| Compound | Space group | Theory | Result |
|---|---|---|---|
| tetragonal AgAl | I41/amd, tetragonal | GGA-PBEsol | unit cell volume (Z = 4) 130.0 Å³ |
| orthorhombic CaPdYZn | Amm2, orthorhombic | r2SCAN meta-GGA | cell volume V 189.4 Å³; number of atoms in the cell 8; volume per atom 23.67 Å³ |
| InSb | - | PET-OMat-S (machine-learned potential) | conventional cell volume (8 atoms) 292.0 Å³ |
| NaLiMg2F6 | Amm2 | r2SCAN meta-GGA | volume of the conventional unit cell 204.8 Å³; number of formula units Z 2 |
| monoclinic B6C | C2/m, monoclinic | r2SCAN meta-GGA | unit cell volume 649.3 Å³; number of formula units Z 12 |
| rhombohedral AuBr2Cs | R-3m, rhombohedral | r2SCAN+rVV10 | unit cell volume (hexagonal axes) 650.6 Å³; number of atoms in the cell 12; volume per atom 54.22 Å³ |
| NbSe2Br2 | C2/m | r2SCAN+rVV10 | unit cell volume 514.8 Å³; number of formula units Z 4; volume per atom 25.74 Å³ |
| orthorhombic CrMg7Mo16O32 | I222, orthorhombic | r2SCAN+U | volume of the unit cell 1361 Å³; number of atoms in the cell 112 |
| cubic perovskite CsI3Pb | - | PET-OMat-S (machine-learned potential) | unit cell volume (Z = 1) 261.6 Å³; volume per atom 52.32 Å³ |
| rhombohedral HgSeTeZn | R3m, rhombohedral | GGA-PBEsol | conventional cell volume (hexagonal axes) 339.0 Å³; number of formula units Z 3 |
| rhombohedral BaBi2Na4 | R-3m, rhombohedral | PET-MAD-S 1.6 (machine-learned potential) | cell volume V (hexagonal axes) 697.9 Å³; number of formula units Z 3 |
| orthorhombic SSeSn | Imma, orthorhombic | PET-MAD-S 1.6 (machine-learned potential) | unit cell volume 606.4 Å³; number of atoms in the cell 24 |
| jacutingaite (HgPt2Se3) | - | r2SCAN meta-GGA | unit-cell volume (Z = 2) 258.4 Å³ |
| monoclinic Ni2O7V2 | P21/c, monoclinic | r2SCAN+U | cell volume V (Z = 4) 499.8 Å³; volume per atom 11.36 Å³ |
| hexagonal AuBaSb | P63/mmc, hexagonal | PET-OMAD-S (machine-learned potential) | unit cell volume (6 atoms) 180.7 Å³ |
| CdGeCO | P3m1 | r2SCAN+rVV10 | volume of the conventional unit cell 60.31 Å³; number of atoms in the cell 4 |
| CaBeSiO4 | I-4 | r2SCAN+rVV10 | unit-cell volume (Z = 2) 164.5 Å³ |
| hexagonal Ga2LaNi3 | P6/mmm, hexagonal | r2SCAN meta-GGA | unit cell volume 93.42 Å³; number of formula units Z 1 |
| rhombohedral GeSb2Te4 | R3m, rhombohedral | rev-vdW-DF2 | cell volume (hexagonal axes, 21 atoms) 654.5 Å³ |
| cubic perovskite BaNbO3 | - | GGA-PBEsol | conventional cell volume 67.47 Å³; number of atoms in the cell 5 |
| monoclinic InSb3Se3Te3 | Pm, monoclinic | BEEF-vdW | volume of the unit cell 320.5 Å³; number of atoms in the cell 10; volume per atom 32.05 Å³ |
| tetragonal As4Hf3Sc | I4/mmm, tetragonal | r2SCAN meta-GGA | cell volume 316.6 Å³; number of formula units Z 2 |
| ScInS2 | R-3m | r2SCAN meta-GGA | volume of the conventional unit cell (hexagonal axes) 271.9 Å³; number of atoms in the cell 12; volume per atom 22.66 Å³ |
| Cu | - | GGA-PBEsol | cell volume (4 atoms) 45.40 Å³; volume per atom 11.35 Å³ |
| alpha-quartz GeO2 | P3221 | PET-MAD-S 1.6 (machine-learned potential) | volume of the unit cell 123.2 Å³; number of formula units Z 3; volume per atom 13.69 Å³ |
| orthorhombic S8TiZr3 | Cmmm, orthorhombic | GGA-PBEsol | unit cell volume 522.1 Å³; number of formula units Z 2; volume per atom 21.75 Å³ |
| rhombohedral GaO6Sb3 | R3c, rhombohedral | r2SCAN+rVV10 | unit-cell volume (hexagonal axes) 1146 Å³; number of formula units Z 6 |
| monoclinic AlBGaSb3 | Cm, monoclinic | SevenNet-0 (machine-learned potential) | volume of the conventional unit cell 605.1 Å³; number of atoms in the cell 24 |
| tetragonal AlMnMo | I4mm, tetragonal | MACE-MPA-0 (machine-learned potential) | volume of the unit cell (6 atoms) 81.67 Å³; volume per atom 13.61 Å³ |
| monoclinic As4Hf2NiPd3Zr | Pm, monoclinic | r2SCAN meta-GGA | unit cell volume (11 atoms) 192.6 Å³ |
| rhombohedral Ga2MgN4Zr | R3m, rhombohedral | GGA-PBEsol | conventional cell volume (hexagonal axes, 24 atoms) 287.5 Å³; volume per atom 11.98 Å³ |
| hexagonal BaO11V6 | P63/mmc, hexagonal | SCAN | conventional cell volume 384.8 Å³; number of formula units Z 2; volume per atom 10.69 Å³ |